Formula, Space group, Theory, Result
In₃Ti₄, #191, r²SCAN, unit-cell volume (Z = 1) 133.0 Å³
CrBr3, R-3, LDA, unit-cell volume (hexagonal axes) 593.6 Å³; number of formula units Z 6; volume per atom 24.73 Å³
CaSnGe2, P4/mmm, PET-OMAD-S (machine-learned potential), unit-cell volume 86.31 Å³; number of formula units Z 1
Al₂ZnNi₂, #164, r²SCAN, unit-cell volume 67.56 Å³; number of formula units Z 1
HgLi₂SiTe₄, #121, r²SCAN, unit-cell volume 488.9 Å³; number of atoms in the cell 16
alpha-Ga₂O₃, #167, GGA-PBE, unit-cell volume (hexagonal axes) 301.8 Å³; number of formula units Z 6; volume per atom 10.06 Å³
CuGdO₃, #57, r²SCAN, unit-cell volume 250.0 Å³; number of atoms in the cell 20
Zn₄HgCdSe₂Te₄, #3, HISS, unit-cell volume 307.3 Å³; number of formula units Z 1; volume per atom 25.61 Å³
Mo₉Ta₃W₄, #221, PET-OMat-S (machine-learned potential), unit-cell volume 260.0 Å³; number of formula units Z 1; volume per atom 16.25 Å³
SnMn₃, #194, r²SCAN, unit-cell volume 132.9 Å³; number of formula units Z 2
YAcRb₂Te₂S₂, #10, TM, unit-cell volume 280.8 Å³; number of atoms in the cell 8; volume per atom 35.10 Å³
V₆GeGa, #200, SevenNet-0 (machine-learned potential), unit-cell volume 109.1 Å³; number of formula units Z 1